Li solute in hcp Co at 550 K was studied in DFT (r2SCAN), where its free energy of grain boundary segregation equals -0.170 eV, its lowest site segregation energy ΔE_seg equals -0.296 eV and its misfit volume ΔV equals 0.586 Å³.